tetragonal ZnP2 | r2SCAN | formation energy: -0.33 eV per atom; vs lab value: formation enthalpy -0.3513 eV/atom (tetragonal, 298 K)
hexagonal Ba3Fe2RhO9 (barium iron rhodium oxide) (P63mc) | r²SCAN+U | formation energy: -2.14 eV per atom
rhombohedral Sc2Hf3Zn2 intermetallic (R3m) | r2SCAN | formation energy: -0.14 eV per atom
Nowotny–Juza LiMgAs | r2SCAN | formation energy: -0.89 eV per atom
orthorhombic SrSn2O3 (strontium tin oxide) (Cmcm) | MACE-MPA-0 (machine-learned potential) | formation energy: -1.97 eV per atom
orthorhombic Ti3NbIn intermetallic (Cmcm) | r2SCAN | formation energy: -0.10 eV per atom
trigonal Ru2Co intermetallic (P-3m1) | HSE06 (remark: doubtful: it includes the strain energy of another functional's geometry) | formation energy: 0.16 eV per atom
CuFe2Rh3S8 (R3m) | r2SCAN | formation energy: -0.58 eV per atom
cubic TlInCl2 (thallium indium chloride) (Fm-3m) | r²SCAN+rVV10 | formation energy: -1.08 eV per atom
GeNbSbO5 (P21) | r²SCAN+rVV10 | formation energy: -2.05 eV per atom
V5W3O20 (P-1) | r²SCAN+U | formation energy: -2.29 eV per atom
tetragonal Hf5MoSi4 (hafnium molybdenum silicide) (P4/m) | r2SCAN | formation energy: -0.82 eV per atom
Y6PdIn2 (P-62m) | PET-OMat-S (machine-learned potential) | formation energy: -0.46 eV per atom
rhombohedral PtPdGe2Si2 (R-3m) | r²SCAN-L (remark: doubtful: it includes the strain energy of another functional's geometry) | formation energy: -0.10 eV per atom
monoclinic Li2CrVO4 (lithium chromium vanadium oxide) (P2/m) | r²SCAN+U | formation energy: -2.44 eV per atom
cubic Nb6MoSn intermetallic (Pm-3) | r2SCAN | formation energy: -0.13 eV per atom
tetragonal Cs2WSCl5 (I4mm) | r²SCAN+U+rVV10 | formation energy: -1.57 eV per atom
tetragonal TaAu3Zn2 intermetallic (P4/mmm) | HSE06 | formation energy: -0.18 eV per atom
hexagonal TaP2 (tantalum phosphide) (P6/mmm) | PET-MAD-S 1.6 (machine-learned potential) (remark: doubtful: it relaxed to a cell whose proportions differ from the given one's by over 8%) | formation energy: 0.38 eV per atom
cubic Er2CdS4 (erbium cadmium sulfide) (Fd-3m) | vdW-DF-cx | formation energy: -1.73 eV per atom
Ru2Rh3Pt4 (C2/m) | r2SCAN | formation energy: -0.03 eV per atom
tetragonal Ca2Pt4InAl3 intermetallic (P-4m2) | r2SCAN | formation energy: -1.01 eV per atom
orthorhombic CaRhCu intermetallic (Imma) | r2SCAN | formation energy: -0.35 eV per atom
Ag3ReBr6Cl2 (C2/m) | r²SCAN+rVV10 | formation energy: -0.47 eV per atom